At the DFT-LDA level, PbGe<sub>2</sub>Br<sub>6</sub> (C2/m) (remark: doubtful: it relaxed to a cell whose proportions differ from the given one's by over 8%) shows a unit cell volume (18 atoms) of 638.3 Å³ and a volume per atom of 35.46 Å³.